Simulation summary

LDA run on Rb₂SnH₅F (space group I4mm, No. 107) finished: cell volume (Z = 2) = 279.1 Å³, volume per atom = 15.50 Å³